First-principles data

Q: What does DFT-r2SCAN give for Mg3Ag6F10 in Cmmm, #65?
A: The magnetic moment is 0.00 μB per atom.

Task: estimate the DFT-PBE result for Ba2FeTiO6 in I4/mmm.
Answer: magnetic moment 0.00 μB per atom